First-principles data

We ran r2SCAN on Rh20La9Si20 (P4/m) (no spin) and found that its formation energy is -1.07 eV/atom.
We ran r2SCAN on Sn3Mg5 (Cmmm) and found that its plasma frequency is 4.46 eV, its rms Fermi velocity is 7.75 ×10⁵ m/s, its resistivity times mean free path is 20.6 ×10⁻¹⁶ Ω m², its lowest plasma frequency is 3.89 eV, its highest plasma frequency is 5.12 eV and its resistivity times mean free path along best axis is 16.5 ×10⁻¹⁶ Ω m².
When the titanium monoantimonide/O-terminated diamond(111) interface is calculated with r2SCAN, the interface energy is -6.32 J/m².
When FeMnSc2Si2C (Cm) is calculated with r2SCAN, the elastic constant (C11) is 219 GPa, the elastic constant (C12) is 83.8 GPa, the elastic constant (C13) is 48.3 GPa, the elastic constant (C22) is 203 GPa, the elastic constant (C23) is 109 GPa and the elastic constant (C33) is 218 GPa.
When the neutral V_{S} defect (site 5 of 6) in Zn5Cd2S6Se (R3m) (42-atom cell, from the pure elements) is calculated with PBEsol, the formation energy is 3.24 eV.
We ran r2SCAN+U on Ca2Mn2Si4O11(OH)4·2H2O (C2) and found that its bulk over shear modulus is 1.76, its longitudinal sound speed is 6.98 km/s, its transverse sound speed is 3.97 km/s, its mean sound speed is 4.42 km/s, its Debye temperature is 606 K and its minimum lattice thermal conductivity is 1.8 W/(m K).
We ran r2SCAN on La2RhSi (Amm2) and found that its field gradient Vzz (Rh) is -11.6 ×10²¹ V/m², its field gradient's asymmetry (Rh) is 0.08, its field gradient Vzz (Si) is -0.73 ×10²¹ V/m² and its field gradient's asymmetry (Si) is 0.94.
When Pb4SbBiO (I4mm) is calculated with SevenNet-0 (machine-learned potential) (remark: doubtful: it relaxed to a cell whose proportions differ from the given one's by over 8%), the lowest optical phonon at the zone centre (negative if imaginary) is -36.27 cm⁻¹.
When Mg4RuIrSi2 (P-6m2) is calculated with r2SCAN, the shear modulus is 63.2 GPa, the Young's modulus is 158 GPa, the Poisson ratio is 0.25, the density is 5.53 g/cm³, the hydrostatic bulk modulus is 96.0 GPa and the universal anisotropy index is 0.47.
When Ru3Ta (Pnma) is calculated with r2SCAN, the interband ε2 (0.5 eV) is 144, the interband ε2 (0.75 eV) is 108, the interband ε2 (1 eV) is 69, the interband ε2 (1.25 eV) is 54, the interband ε2 (1.5 eV) is 52 and the interband ε2 (2 eV) is 41.
When InPt4Sm (F-43m) is calculated with r2SCAN, the unscreened plasma energy of free electrons is 3.57 eV, the lowest plasmon is 12.88 eV, the sunlight absorbed by an opaque piece is 42 %, the daylight through a 10 nm film is 15 % and the mean interband ε2 from 800 to 2500 nm is 39.
We ran HSE06 on the (10-10) surface of WMoRu6 (P-3m1) (9.4 Å film) and found that its calculated band gap is 0.00 eV.
We ran r2SCAN on CdAg2GeS4 (I-42m) and found that its percent change of axes for 1 percent of volume (a) is 0.34 and its percent change of axes for 1 percent of volume (c) is 0.33.
We ran PBEsol on layered NbLiO2 (+0.8% biaxial strain in the (11-20) plane) and found that its lowest optical phonon at the zone centre (negative if imaginary) is 65.42 cm⁻¹, its mean lattice thermal conductivity at 300 K is 18.72 W/(m K), its lattice thermal conductivity across the c axis at 300 K is 25.99 W/(m K), its lattice thermal conductivity along the c axis at 300 K is 4.169 W/(m K) and its mean lattice thermal conductivity at 300 K with a single isotope of each element is 19.02 W/(m K).
We ran r2SCAN on Al4Zn2Ag5 (C2/m) and found that its unscreened plasma energy of free electrons is 6.03 eV, its least unscreened plasma energy over polarisations is 5.38 eV, its lowest plasmon is 12.22 eV, its plasmonic quality −ε1/ε2 at 633 nm is 0.39, its sunlight absorbed by an opaque piece is 27 % and its daylight through a 10 nm film is 15 %.
We ran r2SCAN on Hf2Fe2Ir2ZnAl (P-4m2) and found that its states at the Fermi level is 0.25 per eV per atom.
When Pt3Rh (Pm-3m) is calculated with r2SCAN, the bulk modulus is 238 GPa.
We ran PET-OMat-S (machine-learned potential) on PdCoSi4 (R-3m) and found that its volume is 14.4 Å³/atom.
We ran r2SCAN on Zn2Au2Sc (P21/m) (remark: elastically unstable) and found that its elastic constant (C11) is 182 GPa, its elastic constant (C12) is 87.0 GPa, its elastic constant (C13) is 103 GPa, its elastic constant (C22) is 135 GPa, its elastic constant (C23) is 88.3 GPa and its elastic constant (C33) is 158 GPa.
When RhRu (P-3m1) is calculated with r2SCAN, the formation energy is -0.01 eV/atom.
We ran v2-sregTM on AgCuBrCl3 (P1) (remark: doubtful: a missing or small moment may come from starting with too little spin, or none) and found that its density of states within about 0.4 eV of the Fermi level is 0.637 states/eV per atom.
We ran v2-sregTM on the ZnRhHf2 (110) surface (P4/mmm) (11.6 Å film) and found that its work function is 4.26 eV.
When IrRh2Ni (I4/mmm) is calculated with r2SCAN, the shear modulus is 154 GPa, the Young's modulus is 391 GPa, the Poisson ratio is 0.27, the density is 14.4 g/cm³, the hydrostatic bulk modulus is 281 GPa and the universal anisotropy index is 0.47.
We ran r2SCAN + SOC on negative charge carriers (e⁻) in HfAg4Te4 (I-42m) and found that its Seebeck coefficient at 600 K (doping 1e+18 per cm³) is -677 μV/K, its Seebeck coefficient at 600 K (doping 1e+19 per cm³) is -479 μV/K, its Seebeck coefficient at 600 K (doping 1e+20 per cm³) is -283 μV/K and its Seebeck coefficient at 600 K (doping 1e+21 per cm³) is -103 μV/K.